crystal, symmetry, system, method, remark, mean atomic volume [A^3/atom]
rhombohedral Am6PuO12, No. 148, -, r2SCAN+U, -, 15.0
Rb4NaPu3O12, C2/m, -, r2SCAN+U, -, 16.1
tetragonal IrMg7Pr24, No. 123, -, DFT-r2SCAN, -, 32.0
trigonal Hf5S2Se6Te2, No. 156, -1.2% biaxial strain in the (0001) plane, r2SCAN+D3(BJ), -, 25.1
MgPtSe2, Immm, -, r2SCAN+rVV10, -, 22.6
CsHS, P21/m, -, WC, -, 29.3
monoclinic AuS, No. 14, -, DFT (LDA), doubtful: it relaxed to a cell whose proportions differ from the given one's by over 8%, 18.5
Cd2Mg2SSe3, P3m1, -, PET-OMAD-S (machine-learned potential), -, 26.2